Calculated properties

crystal & symmetry & functional & volume per atom [Å³/atom] \\
\hline
PdCu5Au6 & Cmmm & r2SCAN & 14.8 \\